formula & space group & theory & result \\
\hline
Tl₂SrF₄ & I4/mmm & DFT-HSE06 & cell volume 309.7 Å³; number of formula units Z 2; volume per atom 22.12 Å³ \\
ZnTiMoO₆ & R3 & r2SCANh & cell volume (hexagonal axes, 54 atoms) 608.0 Å³ \\
Na₂ZrSO₆ & R-3 & MACE-MPA-0 (machine-learned potential) & unit cell volume (hexagonal axes, Z = 3) 321.3 Å³ \\
Rb₂LaAgI₆ & P-3m1 & PET-MAD-S 1.6 (machine-learned potential) & volume of the unit cell 438.8 Å³; number of formula units Z 1; volume per atom 43.88 Å³ \\